TiSe2I2 in C2/m, on the lattice of ZrSe2I2 | HSE06+D3 | lowest q = 0 optical phonon frequency ν_opt (minus sign if imaginary) 42.71 1/cm
Pd2Pt7GaSb2 in Cmmm, 121Sb Mössbauer spectrum | r²SCAN | Sb Mössbauer isomer shift with respect to InSb -0.36 mm/s | quadrupole coupling eQV_zz at the Sb site -2.50 mm/s | Vzz(Sb) 5.70 ×10²¹ V/m² | asymmetry parameter of the electric field gradient at Sb 0.27
Rb3La3UTe8 in R-3m | r2SCAN+rVV10 | energy above the convex hull 39 meV/atom | cohesion energy 4.31 eV/atom | calculated density 5.04 g cm⁻³ | formation energy with SOC -1.562 eV/atom
Sr2RuZnO6 in I4/m | GGA-PBEsol (remark: without LO-TO splitting) | maximum zone-center phonon frequency (no LO-TO splitting) 738 1/cm
indium arsenide, P_{In} center | r2SCAN+rVV10 with HSE06 band edges (remark: further charges may be stable) | unpaired electron count at charge +2 0.00 | unpaired electron count at charge +1 1
HfZrGa6 in P4/mmm | r²SCAN | imaginary part of the interband dielectric function at 3 eV 16 | imaginary part of the interband dielectric function at 5 eV 12
K2FBr in R-3m | G0W0+BSE | binding energy E_bind of the lowest momentum-direct exciton 1.128 eV | excitation energy of the lowest-lying bright excitonic state 5.995 eV | refractive index at λ = 589 nm from the Bethe–Salpeter equation 1.563
Co2MnSn(111) (Fm-3m) on top of GaS(0001) (P6_3/mmc) | r2SCAN+rVV10 with HSE06 band edges (remark: this method failed a lab check: a barrier's change between two metals on one substrate) | electron barrier height 0.451 eV | hole barrier height 1.83 eV